tetragonal SrZnPF (P4/nmm) by PBEsol -> lowest zone-center optical phonon frequency (negative if imaginary) 78.82 cm⁻¹, mean coefficient of linear thermal expansion at T = 300 K 15.83 ppm/°C, Grüneisen constant γ at 300 K 1.429, heat capacity at 300 K under constant pressure 93.80 J/(mol K), entropy at 298.15 K 122.12 J/(mol K)
rhombohedral ordered InP₀.₅Sb₀.₅ (R3m) by PET-OMAD-S (machine-learned potential) -> lowest zone-center optical phonon frequency (negative if imaginary) 39.94 cm⁻¹, mean coefficient of linear thermal expansion at T = 300 K 7.425 ppm/°C, Grüneisen constant γ at 300 K 0.843, heat capacity at 300 K under constant pressure 47.38 J/(mol K), entropy at 298.15 K 77.52 J/(mol K)
CuAu-ordered In₀.₅Ga₀.₅Sb by PET-OMAD-S (machine-learned potential) -> lowest zone-center optical phonon frequency (negative if imaginary) 44.15 cm⁻¹, mean coefficient of linear thermal expansion at T = 300 K 1.855 ppm/°C, Grüneisen constant γ at 300 K 0.189, heat capacity at 300 K under constant pressure 48.08 J/(mol K), entropy at 298.15 K 84.18 J/(mol K)
RbLiS (P4/nmm) by PBEsol -> lowest zone-center optical phonon frequency (negative if imaginary) 74.99 cm⁻¹, mean coefficient of linear thermal expansion at T = 300 K 27.60 ppm/°C, linear thermal expansion coefficient perpendicular to the c axis at 300 K 28.74 ppm/°C, linear expansion coefficient α_∥c at 300 K 25.31 ppm/°C, Grüneisen constant γ at 300 K 1.347, heat capacity at 300 K under constant pressure 70.86 J/(mol K)
rhombohedral AgCuAl₂ (R3m) by PBEsol -> lowest zone-center optical phonon frequency (negative if imaginary) 81.99 cm⁻¹, mean coefficient of linear thermal expansion at T = 300 K 18.49 ppm/°C, Grüneisen constant γ at 300 K 2.313, heat capacity at 300 K under constant pressure 97.68 J/(mol K), entropy at 298.15 K 132.04 J/(mol K)
cubic MgNi₂Sn (Fm3̄m) by PET-OMAD-S (machine-learned potential) -> lowest zone-center optical phonon frequency (negative if imaginary) 120.1 cm⁻¹, mean coefficient of linear thermal expansion at T = 300 K 16.27 ppm/°C, Grüneisen constant γ at 300 K 2.140, heat capacity at 300 K under constant pressure 96.52 J/(mol K), entropy at 298.15 K 134.36 J/(mol K)
rhombohedral K₄BeP₂ (R3̄m) by PET-OMAD-S (machine-learned potential) -> lowest zone-center optical phonon frequency (negative if imaginary) 48.53 cm⁻¹, mean coefficient of linear thermal expansion at T = 300 K 29.53 ppm/°C, linear thermal expansion coefficient perpendicular to the c axis at 300 K 38.77 ppm/°C, linear expansion coefficient α_∥c at 300 K 11.04 ppm/°C, Grüneisen constant γ at 300 K 1.296, heat capacity at 300 K under constant pressure 166.18 J/(mol K)
tetragonal LaNi₂P₂ (I4/mmm) by PET-OMAD-S (machine-learned potential) -> lowest zone-center optical phonon frequency (negative if imaginary) 78.23 cm⁻¹, mean coefficient of linear thermal expansion at T = 300 K 17.78 ppm/°C, Grüneisen constant γ at 300 K 2.356, heat capacity at 300 K under constant pressure 119.35 J/(mol K), entropy at 298.15 K 155.80 J/(mol K)
rhombohedral LiYTe₂ (R3̄m) by PET-OMAD-S (machine-learned potential) -> lowest zone-center optical phonon frequency (negative if imaginary) 93.43 cm⁻¹, mean coefficient of linear thermal expansion at T = 300 K 20.97 ppm/°C, linear thermal expansion coefficient perpendicular to the c axis at 300 K 20.30 ppm/°C, linear expansion coefficient α_∥c at 300 K 22.30 ppm/°C, Grüneisen constant γ at 300 K 1.291, heat capacity at 300 K under constant pressure 98.72 J/(mol K)
tetragonal Rb₃NbO₈ (I4̄2m) by PBEsol -> lowest zone-center optical phonon frequency (negative if imaginary) 32.98 cm⁻¹, mean coefficient of linear thermal expansion at T = 300 K 37.42 ppm/°C, Grüneisen constant γ at 300 K 1.719, heat capacity at 300 K under constant pressure 254.4 J/(mol K), entropy at 298.15 K 343.4 J/(mol K)
orthorhombic ZrSi₂ (zirconium disilicide) (Cmcm) by PBEsol -> lowest zone-center optical phonon frequency (negative if imaginary) 158.0 cm⁻¹, mean coefficient of linear thermal expansion at T = 300 K 8.085 ppm/°C, Grüneisen constant γ at 300 K 1.446, heat capacity at 300 K under constant pressure 66.48 J/(mol K), entropy at 298.15 K 68.64 J/(mol K) [observed: linear thermal expansion coefficient = 8.6 10⁻⁶/K (rhombic), heat capacity = 64.4 J/(mol K) (298 K)]
cubic CoCuAl₂ (Fm3̄m) by PBEsol -> lowest zone-center optical phonon frequency (negative if imaginary) 158.8 cm⁻¹, mean coefficient of linear thermal expansion at T = 300 K 12.83 ppm/°C, Grüneisen constant γ at 300 K 1.976, heat capacity at 300 K under constant pressure 93.00 J/(mol K), entropy at 298.15 K 107.96 J/(mol K)
osarsite (OsAsS) (P2₁/c) by PET-OMAD-S (machine-learned potential) -> lowest zone-center optical phonon frequency (negative if imaginary) 122.9 cm⁻¹, mean coefficient of linear thermal expansion at T = 300 K 5.729 ppm/°C, Grüneisen constant γ at 300 K 1.284, heat capacity at 300 K under constant pressure 66.27 J/(mol K), entropy at 298.15 K 73.62 J/(mol K)
delafossite YCuO₂ (R3̄m) by PET-OMAD-S (machine-learned potential) -> lowest zone-center optical phonon frequency (negative if imaginary) 139.1 cm⁻¹, mean coefficient of linear thermal expansion at T = 300 K 2.691 ppm/°C, linear thermal expansion coefficient perpendicular to the c axis at 300 K -1.869 ppm/°C, linear expansion coefficient α_∥c at 300 K 11.81 ppm/°C, Grüneisen constant γ at 300 K 0.433, heat capacity at 300 K under constant pressure 81.28 J/(mol K)
B11 TiAg (P4/nmm) by PBEsol -> lowest zone-center optical phonon frequency (negative if imaginary) 97.87 cm⁻¹, mean coefficient of linear thermal expansion at T = 300 K 11.32 ppm/°C, Grüneisen constant γ at 300 K 1.742, heat capacity at 300 K under constant pressure 48.44 J/(mol K), entropy at 298.15 K 67.80 J/(mol K)
zuktamrurite (iron diphosphide) (FeP2) by PBEsol -> lowest zone-center optical phonon frequency (negative if imaginary) 208.3 cm⁻¹, mean coefficient of linear thermal expansion at T = 300 K 5.580 ppm/°C, Grüneisen constant γ at 300 K 1.234, heat capacity at 300 K under constant pressure 60.18 J/(mol K), entropy at 298.15 K 50.25 J/(mol K)